Computed values

Ti2Ru3BiAs [Cm] was studied in PET-OMAD-S+D3(BJ) (machine-learned potential), where its unit cell volume equals 219.3 Å³ and its number of atoms in the cell equals 14.
alpha-Pt2Si was studied in r2SCAN, where its unit cell volume (6 atoms) equals 92.65 Å³.
In5GaAl4As2Sb8 [C2] was studied in PET-OMAD-S (machine-learned potential), where its unit cell volume equals 1212 Å³ and its number of atoms in the cell equals 40.
Within r2SCAN, CeRh2Sn [Amm2] is found to have a unit cell volume of 154.5 Å³ and a number of atoms in the cell of 8.
LiSbO2 [P4mm] was studied in rev-vdW-DF2, where its unit cell volume (4 atoms) equals 58.44 Å³.
Cu2Sb-type MnAlGe [P4/nmm] was studied in PET-OMat-S (machine-learned potential), where its unit cell volume (Z = 2) equals 89.17 Å³.
Within r2SCAN, Li2NbH7 [P1] is found to have a unit cell volume of 167.2 Å³, a number of formula units Z of 2 and a volume per atom of 8.360 Å³.
Within MACE-MPA-0 (machine-learned potential), ordered Sn0.25Ge0.625Si0.125 [R3m] is found to have a unit cell volume (hexagonal axes, 24 atoms) of 615.6 Å³ and a volume per atom of 25.65 Å³.
Within r2SCAN, Zr4CN3 [P4/mmm] is found to have a unit cell volume (8 atoms) of 98.52 Å³ and a volume per atom of 12.31 Å³.
Ba3Mg3Au6ZnCd2 [C2] was studied in PBEsol, where its unit cell volume equals 728.9 Å³ and its number of atoms in the cell equals 30.
Within optPBE-vdW, ScCo2Ga4 [R-3m] is found to have a unit cell volume (hexagonal axes, 21 atoms) of 316.4 Å³ and a volume per atom of 15.07 Å³.
WIrO4 [Cmmm] was studied in PBEsol, where its unit cell volume equals 131.9 Å³ and its number of formula units Z equals 2.
Within vdW-DF3-opt2, SnGe4O9 [C2] is found to have a unit cell volume of 359.2 Å³ and a number of atoms in the cell of 28.
Within r²SCAN+rVV10, InHf4S8 [R-3m] is found to have a unit cell volume (hexagonal axes, 39 atoms) of 991.0 Å³.
Within r2SCAN, AgYTe2 [P3m1] is found to have a unit cell volume of 127.7 Å³, a number of atoms in the cell of 4 and a volume per atom of 31.92 Å³.
Within r2SCAN, Cd4ZnHgSe6 [P1] is found to have a unit cell volume of 334.0 Å³ and a number of formula units Z of 1.
Pb2Si [P3m1] was studied in r2SCAN, where its unit cell volume (6 atoms) equals 202.2 Å³ and its volume per atom equals 33.71 Å³.
Within PBE, V2TaMoO8 [Cmmm] is found to have a unit cell volume (24 atoms) of 263.5 Å³ and a volume per atom of 10.98 Å³.
Within LDA, TaNb2Au6 [R-3m] is found to have a unit cell volume (hexagonal axes) of 447.9 Å³ and a number of atoms in the cell of 27.
Within PBEsol, Ag2Au2SnSb [P4mm] is found to have a unit cell volume (Z = 1) of 119.6 Å³ and a volume per atom of 19.94 Å³.
Within CHGNet 0.3.0 (machine-learned potential), Zr2Ti2CN3 [R3m] is found to have a unit cell volume (hexagonal axes) of 267.1 Å³ and a number of atoms in the cell of 24.
SrAg2O2 [P-3m1] was studied in PBEsol, where its unit cell volume equals 76.94 Å³ and its number of atoms in the cell equals 5.
LiPdH [P-6m2] was studied in PBEsol, where its unit cell volume (3 atoms) equals 32.88 Å³.
Within r2SCAN, Zn6Te5O [I222] is found to have a unit cell volume (24 atoms) of 553.4 Å³.
Within PBE, LuMnO3 [P63cm] is found to have a unit cell volume (Z = 6) of 363.6 Å³.
Within r2SCAN, Pd3Se4 [Fd-3m] is found to have a unit cell volume (Z = 8) of 1173 Å³.
Cu2ZnSiSe3S [P1] was studied in r2SCAN, where its unit cell volume equals 162.2 Å³, its number of formula units Z equals 1 and its volume per atom equals 20.28 Å³.
BiTeI [P63mc] was studied in rVV10, where its unit cell volume (6 atoms) equals 235.3 Å³.
Within PET-OMAD-S (machine-learned potential), SrPbTi2O6 [Fm-3m] is found to have a unit cell volume (Z = 4) of 476.5 Å³ and a volume per atom of 11.91 Å³.
Within r²SCAN+rVV10, HgTe [Pmma] is found to have a unit cell volume (Z = 14) of 983.6 Å³.
Within PBE, ZnSiP2 [P3m1] is found to have a unit cell volume of 78.99 Å³ and a number of formula units Z of 1.
Sc5Sn3 [P63/mcm] was studied in revPBE+D3, where its unit cell volume equals 357.1 Å³, its number of formula units Z equals 2 and its volume per atom equals 22.32 Å³.